Ba3ZnON2 (P4/mmm, tetragonal) by r2SCAN with HSE06 band edges => p type limit above valence band 0.88 eV, n type limit below conduction band 0.12 eV
Sr2CuO2Br (R-3m, rhombohedral) by r2SCAN with HSE06 band edges (remark: only lower bounds) => p type limit above valence band 0.46 eV, n type limit below conduction band 1.20 eV
Mg5SeS4 (I4/mmm, tetragonal) by r2SCAN with HSE06 band edges => p type limit above valence band 0.26 eV, n type limit below conduction band 0.10 eV
BiGaTe (Cm, monoclinic) by r2SCAN+rVV10 with HSE06 band edges => p type limit above valence band -0.05 eV